At the r²SCAN shifted to the HSE06 gap level, Li2NpPuS4 [P2/m] shows a long-wavelength refractive index of 2.75, a high-frequency dielectric constant of 7.55, a n at 589 nm of 2.53, a long-wavelength birefringence of 0.575, an optical birefringence at 589 nm of 0.528 and a direct absorption onset at α = 1 μm⁻¹ of 1.22 eV.
At the DFT (r2SCAN) level, Sc2MgGeC [P4/mmm] shows a dNN(Mg–C) of 2.12 angstrom, a dNN(Sc–C) of 2.23 angstrom and a dNN(Sc–Ge) of 3.08 angstrom.
According to r²SCAN+rVV10 and r²SCAN, AuAsS [Pca21] has a highest electromechanical coupling k² in the thickness-shear mode of 0.6 %, a maximum effective transverse piezoelectric coefficient e31,f of 0.19 C/m2 and a max. energy harvesting FoM of 0.2 GPa.
At the r²SCAN + spin-orbit coupling level, Ga10Si2O19 [Cmc21] shows an energy separation of the spin-split valence bands of 0.00 meV and an energy separation of the spin-split conduction bands of 0.00 meV.
According to HSEsol, Cr4Ti5GeO18 [P1] has a high-frequency dielectric constant of 5.27, a lowest optical phonon frequency at Γ of 145 1/cm, a maximum zone-center phonon frequency with LO-TO splitting of 881 1/cm, a birefringence in the static limit of 2.05 and a lowest polar transverse optical phonon frequency ωTO of 149 1/cm.
At the DFT (r2SCAN) level, SrCaLa2Pt [P4/mmm] shows a DOS at the Fermi level (SOC included) of 0.97 per eV per atom.
At the DFT (r2SCAN) level, Y3Si5 on Si(110), with Sn segregation shows an interface energy of 0.99 J/m^2.
At the DFT (r2SCAN) level, a neutral O vacancy in GdCuO2 [P63/mmc] (O-rich) shows a ΔEf without atomic relaxation of 5.88 eV and a change in net magnetisation of 0.0 μ_B.